First-principles data

Task: estimate the r2SCAN result for Y2O3 (yttrium oxide) [R-3c] (temp. 300 K).
Answer: frequency below which heat is carried in 100 nm grains (50%) 93 cm-1 and frequency below which heat is carried in 100 nm grains (90%) 217 cm-1